{"compound": "interface of GaSb0.9375As0.0625 with Ga0.625Al0.375Sb, coherently strained to (001)-oriented Ga0.625Al0.375Sb", "method": "HSE06 with spin–orbit coupling", "conduction-band offset (second layer minus the first layer) [eV]": 0.412, "valence-band offset (first layer minus the second layer) [eV]": 0.184, "computed energy gap of the first layer [eV]": 0.452, "computed energy gap of the second layer [eV]": 1.048}
{"compound": "In0.625Ga0.375As0.4375P0.5625/InP on InP(110)", "method": "HSE06 with spin–orbit coupling", "conduction-band offset (second layer minus the first layer) [eV]": 0.147, "valence-band offset (first layer minus the second layer) [eV]": 0.268, "computed energy gap of the first layer [eV]": 0.969, "computed energy gap of the second layer [eV]": 1.384}
{"compound": "interface of Al0.125Ga0.875As0.5625Sb0.4375 with In0.1875Ga0.8125As0.625Sb0.375, coherently strained to (001)-oriented InP", "method": "HSE06 with spin–orbit coupling", "conduction-band offset (second layer minus the first layer) [eV]": -0.225, "valence-band offset (first layer minus the second layer) [eV]": -0.067, "computed energy gap of the first layer [eV]": 0.843, "computed energy gap of the second layer [eV]": 0.552}
{"compound": "β-In0.5Ga1.5O3/β-Al0.5In0.5GaO3 on β-Al0.5In0.5GaO3(010)", "method": "a dielectric-dependent hybrid with spin–orbit coupling", "conduction-band offset (second layer minus the first layer) [eV]": 0.376, "computed energy gap of the first layer [eV]": 4.438, "computed energy gap of the second layer [eV]": 4.685}
{"compound": "Ba0.5Sr0.5HfO3/SrSnO3 on SrSnO3(001)", "method": "a dielectric-dependent hybrid with spin–orbit coupling", "remark": "this method failed a lab check: barrier for electrons", "conduction-band offset (second layer minus the first layer) [eV]": -1.947}
{"compound": "interface of SrHfO3 with SrZrO3, coherently strained to (001)-oriented SrZrO3", "method": "a dielectric-dependent hybrid with spin–orbit coupling", "remark": "this method failed a lab check: barrier for electrons", "conduction-band offset (second layer minus the first layer) [eV]": -0.522}
{"compound": "interface of In0.4375Ga0.5625As0.6875Sb0.3125 with In0.4375Al0.5Ga0.0625As0.1875Sb0.8125, coherently strained to (001)-oriented GaSb", "method": "HSE06 with spin–orbit coupling", "conduction-band offset (second layer minus the first layer) [eV]": 0.877, "valence-band offset (first layer minus the second layer) [eV]": -0.0455, "computed energy gap of the first layer [eV]": 0.163, "computed energy gap of the second layer [eV]": 0.994}
{"compound": "interface of Mg0.8125Cd0.1875Se with CdS, coherently strained to (001)-oriented InP", "method": "HSE06 with spin–orbit coupling", "conduction-band offset (second layer minus the first layer) [eV]": -0.916, "valence-band offset (first layer minus the second layer) [eV]": -0.004, "computed energy gap of the first layer [eV]": 3.011, "computed energy gap of the second layer [eV]": 2.092}
{"compound": "In0.6875Al0.3125As/In0.625Ga0.375As0.8125Sb0.1875 on In0.6875Al0.3125As(001)", "method": "HSE06 with spin–orbit coupling", "conduction-band offset (second layer minus the first layer) [eV]": -0.292, "valence-band offset (first layer minus the second layer) [eV]": -0.381, "computed energy gap of the first layer [eV]": 0.980, "computed energy gap of the second layer [eV]": 0.307}
{"compound": "In0.1875Al0.375Ga0.4375As/GaAs on GaAs(001)", "method": "HSE06 with spin–orbit coupling", "conduction-band offset (second layer minus the first layer) [eV]": -0.161, "valence-band offset (first layer minus the second layer) [eV]": -0.135, "computed energy gap of the first layer [eV]": 1.600, "computed energy gap of the second layer [eV]": 1.304}
{"compound": "In0.5Ga0.5As0.9375P0.0625/In0.4375Al0.5625As0.5625P0.4375 on InP(001)", "method": "HSE06 with spin–orbit coupling", "conduction-band offset (second layer minus the first layer) [eV]": 0.719, "valence-band offset (first layer minus the second layer) [eV]": 0.377, "computed energy gap of the first layer [eV]": 0.698, "computed energy gap of the second layer [eV]": 1.793}
{"compound": "Al0.75Ga0.25As0.375P0.4375Sb0.1875/Ge on Ge(110)", "method": "HSE06 with spin–orbit coupling", "remark": "this method failed a lab check: barrier for electrons", "conduction-band offset (second layer minus the first layer) [eV]": 0.003}
{"compound": "interface of ZnTe0.4375S0.5625 with Zn0.9375Cd0.0625S0.8125Te0.1875, coherently strained to (001)-oriented GaAs", "method": "HSE06 with spin–orbit coupling", "conduction-band offset (second layer minus the first layer) [eV]": -0.335, "valence-band offset (first layer minus the second layer) [eV]": 0.426, "computed energy gap of the first layer [eV]": 2.200, "computed energy gap of the second layer [eV]": 2.291}
{"compound": "interface of Ga0.5In0.5P with GaAs, coherently strained to (001)-oriented GaAs", "method": "HSE06 with spin–orbit coupling", "conduction-band offset (second layer minus the first layer) [eV]": -0.175, "valence-band offset (first layer minus the second layer) [eV]": -0.439, "computed energy gap of the first layer [eV]": 1.92, "computed energy gap of the second layer [eV]": 1.30, "expt.": "the interface of GaAs with Ga0.5In0.5P: conduction band offset 0.1 eV (Ga0.5In0.5P's edge is the higher, film, random alloy, type I, approximate, high-pressure photoluminescence), valence band offset 0.3 eV (GaAs's edge is the higher)"}
{"compound": "interface of β-AlGaO3 with β-Al0.5In0.25Ga1.25O3, coherently strained to (010)-oriented β-Ga2O3", "method": "a dielectric-dependent hybrid with spin–orbit coupling", "conduction-band offset (second layer minus the first layer) [eV]": -0.854, "computed energy gap of the first layer [eV]": 6.116, "computed energy gap of the second layer [eV]": 5.172}
{"compound": "β-In0.25Ga1.75O3/β-Al1.5Ga0.5O3 on β-Al0.5Ga1.5O3(010)", "method": "a dielectric-dependent hybrid with spin–orbit coupling", "conduction-band offset (second layer minus the first layer) [eV]": 1.77, "computed energy gap of the first layer [eV]": 4.89, "computed energy gap of the second layer [eV]": 6.78}